First-principles data

[r2SCAN] Ta4FeAs (P4/mcc): volume of the unit cell (Z = 2) = 195.1 Å³, volume per atom = 16.26 Å³
[SevenNet-l3i5 (machine-learned potential)] Na2Nb2O3Se3 (R3, rhombohedral): volume of the unit cell (hexagonal axes, 30 atoms) = 556.4 Å³, volume per atom = 18.55 Å³
[WC] CaPtTe (I41md): volume of the unit cell = 293.6 Å³, number of atoms in the cell = 12
[LDA] Mg2C3 (C2/m, monoclinic): volume of the unit cell = 106.6 Å³, number of formula units Z = 2, volume per atom = 10.66 Å³
[revPBE+D3] Sm2Ti2O5S2 (I4/mmm, tetragonal): volume of the unit cell = 333.3 Å³, number of atoms in the cell = 22
[PBE] Ta2NbN3 (P-3m1, trigonal): volume of the unit cell = 131.5 Å³, number of atoms in the cell = 12
[r2SCAN] SrVO3 (P6_3/mmc, hexagonal): volume of the unit cell (Z = 8) = 462.8 Å³
[PBEsol] NbSiC2 (R3m, rhombohedral): volume of the unit cell (hexagonal axes) = 145.7 Å³, number of atoms in the cell = 12
[revPBE] AgCuPt (F-43m, cubic): volume of the unit cell = 212.3 Å³, number of atoms in the cell = 12, volume per atom = 17.69 Å³
[r2SCAN] Cs2ZrTe3O12 (R-3m, rhombohedral): volume of the unit cell (hexagonal axes, Z = 3) = 834.3 Å³
[SevenNet-0 (machine-learned potential)] Mn3Co (P63/mmc): volume of the unit cell (Z = 2) = 84.64 Å³
[r2SCAN] Rb2PdF3Br (Amm2, orthorhombic): volume of the unit cell (14 atoms) = 316.0 Å³